{"compound": "hafnium silicate", "space_group": "#109", "method": "MACE-MPA-0 (machine-learned potential)", "unit-cell volume (Z = 4) [Å³]": 247.2}
{"compound": "SnSiO4", "space_group": "#82", "method": "PET-MAD-S 1.6 (machine-learned potential)", "volume of the unit cell [Å³]": 217.5, "number of formula units Z": 2, "volume per atom [Å³]": 18.12}
{"compound": "Ag6Au", "space_group": "#69", "method": "GGA-PBEsol", "unit cell volume [Å³]": 466.1, "number of formula units Z": 4}
{"compound": "Mg2Cd4Se5Te", "space_group": "#156", "method": "r²SCAN", "unit cell volume [Å³]": 348.8, "number of atoms in the cell": 12}
{"compound": "SrClBr", "space_group": "P4/nmm", "method": "MN15", "unit-cell volume (6 atoms) [Å³]": 186.3}
{"compound": "CuScSe2", "space_group": "#122", "method": "r²SCAN", "unit cell volume [Å³]": 387.4, "number of formula units Z": 4, "volume per atom [Å³]": 24.21}
{"compound": "NiSeO2", "space_group": "P1", "method": "r2SCAN+U", "unit-cell volume (8 atoms) [Å³]": 115.4}
{"compound": "NaLaBe4N4", "space_group": "#97", "method": "HSE", "unit cell volume (20 atoms) [Å³]": 219.4}
{"compound": "Pb2SiS4", "space_group": "Ibam", "method": "r²SCAN", "volume of the unit cell [Å³]": 822.4, "number of atoms in the cell": 28}
{"compound": "KBa2Ag6", "space_group": "#191", "method": "r²SCAN", "conventional cell volume [Å³]": 267.3, "number of formula units Z": 1, "volume per atom [Å³]": 29.70}
{"compound": "VSn", "space_group": "#191", "method": "GGA-PBEsol", "volume of the unit cell [Å³]": 115.6, "number of formula units Z": 3}
{"compound": "antimony pentachloride", "space_group": "#14", "method": "PET-MAD-S 1.6+D3(BJ) (machine-learned potential)", "volume of the unit cell [Å³]": 1305, "number of formula units Z": 8, "volume per atom [Å³]": 27.18}
{"compound": "In3Al2P2As3", "space_group": "#44", "method": "GGA-PBEsol", "unit cell volume [Å³]": 496.5, "number of formula units Z": 2}
{"compound": "CsAg3Hg2SnAs4Se12", "space_group": "#112", "method": "r2SCAN+rVV10", "unit cell volume (Z = 2) [Å³]": 1430}
{"compound": "NaLi5P2", "space_group": "#156", "method": "MACE-MPA-0 (machine-learned potential)", "unit cell volume [Å³]": 130.6, "number of atoms in the cell": 8}
{"compound": "Sr4Os6O19", "space_group": "#197", "method": "r²SCAN", "cell volume (Z = 2) [Å³]": 778.9, "volume per atom [Å³]": 13.43}